First-principles data

We ran r2SCAN on Ni4SnSe8 in No. 216 and found that its states at the Fermi level is 0.48 per eV per atom.
We ran r2SCAN on a (001) slab of ordered Sn0.1Si0.9 in No. 9 (remark: may be polar) and found that its surface energy is 1.43 J/m2.
When In2PtAg in No. 123 is calculated with PBEsol, the volume is 18.3 Å³/atom.
When CsRbCa2Bi2 in No. 99 (temperature: 600 K) is calculated with r2SCAN+rVV10, the median speed (heat carriers along the worst direction) is 0.92 km/s and the median lifetime (heat carriers along the worst direction) is 7.5 ps.
When AgGa5Sn in No. 123 is calculated with r2SCAN, the absorption of a small sphere in water (400 to 700 nm) is 5.7 μm²/μm³ and the absorption of a small sphere in water (700 to 1350 nm) is 1.3 μm²/μm³.
When Rb3Fe2Cl9 in No. 164 is calculated with r2SCAN+U+rVV10, the Neel temperature is 123 K, the mean field temperature is 259 K, the Curie Weiss temperature is -345 K, the magnon bandwidth is 25 meV, the fastest magnon speed is 10 km/s and the slowest magnon speed is 8.3 km/s.
When WSe4At in P-1 is calculated with r2SCAN+rVV10, the energy above hull is 33 meV/atom, the density is 6.95 g/cm³ and the formation energy with spin-orbit coupling is -0.256 eV/atom.
We ran r2SCAN on the complex formed by a gallium vacancy and zinc substituting for gallium in gallium phosphide (remark: Zn_Ga–v_Ga(-1) can rearrange into a lower defect; the host may rearrange around Zn_Ga–v_Ga(-1); Zn_Ga–v_Ga can rearrange into a lower defect; v_Ga can rearrange into a lower defect) and found that its binding energy (positive if they attract) (Zn_Ga(-1) + v_Ga(0) → Zn_Ga–v_Ga(-1)) is 0.01 eV.
When B3N2As in R32 (on the lattice of B3N2P) is calculated with HSE06, the theoretical smallest direct gap is 2.517 eV.
When AlB3Sb3As in No. 6 is calculated with optB88-vdW, the volume is 19.9 Å³/atom.
When SnPtS4 in No. 164 (uniaxial strain ∥ [1-100]: +3%) is calculated with r2SCAN+D3(BJ), the theoretical band gap is 0.83 eV.
When CuSb2Xe4F20 in No. 82 is calculated with r2SCAN+rVV10, the energy of formation is -1.64 eV/atom.
We ran r2SCAN on a neutral Y vacancy in YGe2 in Cmmm (site 4i at 0 0.43 0, Y-rich) and found that its unrelaxed formation energy is 4.55 eV.
When SrGdCuTeSe2 in No. 63 is calculated with r2SCAN+rVV10, the net moment is 0.00 μB/atom.
We ran r2SCAN + SOC on LiSmGe in No. 189 (remark: The undoped crystal's own electrons and holes change the coefficient by 10 μV/K or more up to 10²⁰ per cm³ at 300 K, up to 10²⁰ at 600 K and up to 10²¹ at 900 K, and the second set's often at heavier doping and lower temperature too. Those values, of which some even have their sign reversed, hang on the overlap, and on giving electrons and holes the same relaxation time. r2SCAN can close a real gap. In the DFT code and without spin-orbit coupling, HSE06 gives these bands no gap) and found that its undoped carriers of each sign (300 K) is 1.7e+19 per cm³, its undoped carriers of each sign (600 K) is 5.2e+19 per cm³ and its undoped carriers of each sign (900 K) is 1.1e+20 per cm³.
We ran r2SCAN on yttrium monoxide in No. 70 and found that its plasmonic quality −ε1/ε2 at 633 nm is 0.27, its sunlight absorbed by an opaque piece is 60 %, its daylight through a 10 nm film is 68 %, its width of hyperbolic range is 0.00 eV and its mean interband ε2 from 800 to 2500 nm is 17.
When La2Cu3Ga4Ge in No. 115 is calculated with r2SCAN, the states at the Fermi level is 0.36 per eV per atom.
We ran r2SCAN on a (100) slab of Zr2CoP in No. 11 (P-terminated, with Zr beneath) and found that its outer atoms move out from slab middle (P) is -0.14 Å.
We ran r2SCAN on the (001) surface of Mg5Si2O8F2 in P21/c (ending in O over MgO) and found that its outer atoms move out from slab middle (O) is -0.18 Å.
We ran r2SCAN on Nowotny–Juza lithium zinc arsenide and found that its bulk over shear modulus is 1.30, its longitudinal sound speed is 5.10 km/s, its transverse sound speed is 3.14 km/s, its mean sound speed is 3.47 km/s, its Debye temperature is 400 K and its minimum lattice thermal conductivity is 0.95 W/(m K).
When Ba2La2MgTi3O12 in No. 166 is calculated with r2SCAN shifted to the HSE06 gap, the refractive index at 589 nm (across c) is 2.27 and the refractive index at 589 nm (along c) is 2.29.
When alpha-titanium in No. 194 (+4.5% shear deformation between [11-20] and [1-100]) is calculated with GFN1-xTB (tight binding), the lowest optical phonon at the zone centre (negative if imaginary) is 150.8 cm⁻¹.
We ran PBEsol on SrAl2Zn2Ga2 in No. 166 and found that its lowest optical phonon at the zone centre (negative if imaginary) is 53.82 cm⁻¹.
When Ta2Nb2CN in P3m1 (-1% biaxial strain in the (0001) plane) is calculated with PBEsol, the volume is 13.3 Å³/atom.